| crystal | space group | system | measured | functional | harmonic heat capacity at 298 K by r2SCAN [J/(mol K)] |
|---|---|---|---|---|---|
| TiTe4 | P4/mcc | - | - | r2SCAN+rVV10, harmonic, at constant volume | 120.5 |
| Ti<sub>6</sub>ZnN<sub>4</sub> | Cmcm | - | - | r2SCAN, harmonic, at constant volume | 211 |
| Ba5Sb2O2 | P4/mmm | - | - | r2SCAN, harmonic, at constant volume | 216.0 |
| Ru<sub>3</sub>CaSr<sub>5</sub>H<sub>18</sub> | P3m1 | - | - | r2SCAN, harmonic, at constant volume | 332 |
| AlTi<sub>3</sub>C<sub>4</sub> | Pm-3m | - | - | r2SCAN, harmonic, at constant volume | 140.8 |
| LiBO2 | I-42d | - | LiBO2 (P21/c): heat capacity 59.8 J/(mol K) (298.15 K) | r2SCAN, harmonic, at constant volume | 53.2 |
| HfSc<sub>2</sub>MgTe<sub>6</sub> | P-31m | - | - | r2SCAN+rVV10, harmonic, at constant volume | 240 |
| Hf2ZnN | Cmcm | element: Zn | - | r2SCAN, harmonic, at constant volume | 87.2 |